Task: estimate the r²SCAN result for SnPd (No. 194).
Answer: energy above hull 18 meV/atom, cohesive energy 4.17 eV/atom, states at Fermi level 0.45 per eV per atom, unenhanced Sommerfeld coefficient 2.10 mJ/(mol K²), density 9.29 g/cm³ and formation energy with spin-orbit coupling -0.480 eV/atom

Q: What does r2SCAN+rVV10 give for Ba2TaAs3 (Cmcm)?
A: The energy above hull is 0.0 meV/atom, the cohesive energy is 4.77 eV/atom, the states at Fermi level is 0.31 per eV per atom, the unenhanced Sommerfeld coefficient is 4.44 mJ/(mol K²), the density is 6.67 g/cm³ and the formation energy with spin-orbit coupling is -1.108 eV/atom.

Q: What does r²SCAN give for SnPdV6 (No. 200)?
A: The energy above hull is 57 meV/atom, the cohesive energy is 4.53 eV/atom, the states at Fermi level is 1.16 per eV per atom, the unenhanced Sommerfeld coefficient is 21.84 mJ/(mol K²), the density is 7.46 g/cm³ and the formation energy with spin-orbit coupling is -0.102 eV/atom.

Task: estimate the r²SCAN result for AgPtSc2 (No. 123).
Answer: energy above hull 37 meV/atom, cohesive energy 4.95 eV/atom, states at Fermi level 0.65 per eV per atom, unenhanced Sommerfeld coefficient 6.12 mJ/(mol K²), density 8.77 g/cm³ and formation energy with spin-orbit coupling -0.789 eV/atom

Q: What does r²SCAN give for Al3Au3La (No. 59)?
A: The energy above hull is 6 meV/atom, the cohesive energy is 4.29 eV/atom, the states at Fermi level is 0.44 per eV per atom, the unenhanced Sommerfeld coefficient is 7.28 mJ/(mol K²), the density is 9.88 g/cm³ and the formation energy with spin-orbit coupling is -0.755 eV/atom.

Task: estimate the r²SCAN result for YMg9Pd3 (C2/m).
Answer: energy above hull 50 meV/atom, cohesive energy 2.82 eV/atom, states at Fermi level 0.47 per eV per atom, unenhanced Sommerfeld coefficient 14.4 mJ/(mol K²) and density 4.02 g/cm³

Task: estimate the r²SCAN result for Hf3N2 (No. 164).
Answer: energy above hull 98 meV/atom, cohesive energy 7.24 eV/atom, states at Fermi level 0.51 per eV per atom, unenhanced Sommerfeld coefficient 5.95 mJ/(mol K²), density 13.54 g/cm³ and formation energy with spin-orbit coupling -1.509 eV/atom

Q: What does r²SCAN give for InAu6Y2 (No. 164)?
A: The energy above hull is 89 meV/atom, the cohesive energy is 4.09 eV/atom, the states at Fermi level is 0.40 per eV per atom, the unenhanced Sommerfeld coefficient is 8.37 mJ/(mol K²), the density is 12.86 g/cm³ and the formation energy with spin-orbit coupling is -0.638 eV/atom.

Q: What does r²SCAN give for Au2Pd5Mg (No. 139)?
A: The energy above hull is 0.0 meV/atom, the cohesive energy is 3.95 eV/atom, the states at Fermi level is 0.55 per eV per atom, the unenhanced Sommerfeld coefficient is 10.40 mJ/(mol K²), the density is 12.62 g/cm³ and the formation energy with spin-orbit coupling is -0.326 eV/atom.

Task: estimate the r²SCAN result for La6Rh3P (P21/m).
Answer: energy above hull 62 meV/atom, cohesive energy 5.17 eV/atom, states at Fermi level 0.57 per eV per atom, unenhanced Sommerfeld coefficient 13.5 mJ/(mol K²) and density 6.75 g/cm³

Task: estimate the r²SCAN result for InAg5Y6 (No. 65).
Answer: energy above hull 4 meV/atom, cohesive energy 3.83 eV/atom, states at Fermi level 0.55 per eV per atom, unenhanced Sommerfeld coefficient 15.5 mJ/(mol K²) and density 6.75 g/cm³

Task: estimate the r²SCAN result for La2PdO5 (I4/m).
Answer: energy above hull 87 meV/atom, cohesive energy 5.73 eV/atom, states at Fermi level 0.34 per eV per atom, unenhanced Sommerfeld coefficient 6.40 mJ/(mol K²) and density 6.39 g/cm³

Q: What does r²SCAN give for Ca12Cu6Al (Im-3)?
A: The energy above hull is 51 meV/atom, the cohesive energy is 2.80 eV/atom, the states at Fermi level is 0.74 per eV per atom, the unenhanced Sommerfeld coefficient is 33.2 mJ/(mol K²) and the density is 2.75 g/cm³.

Q: What does r2SCAN+rVV10 give for RbGaTe (Cmcm)?
A: The energy above hull is 99 meV/atom, the cohesive energy is 2.84 eV/atom, the states at Fermi level is 0.05 per eV per atom, the unenhanced Sommerfeld coefficient is 0.36 mJ/(mol K²), the density is 4.59 g/cm³ and the formation energy with spin-orbit coupling is -0.717 eV/atom.

Q: What does r²SCAN give for GaCo3 (No. 59)?
A: The energy above hull is 60 meV/atom, the cohesive energy is 4.29 eV/atom, the states at Fermi level is 0.69 per eV per atom, the unenhanced Sommerfeld coefficient is 6.48 mJ/(mol K²) and the density is 9.01 g/cm³.

Q: What does r²SCAN give for Ag6Pd3La2 (No. 189)?
A: The energy above hull is 82 meV/atom, the cohesive energy is 3.73 eV/atom, the states at Fermi level is 0.38 per eV per atom, the unenhanced Sommerfeld coefficient is 9.8 mJ/(mol K²) and the density is 8.93 g/cm³.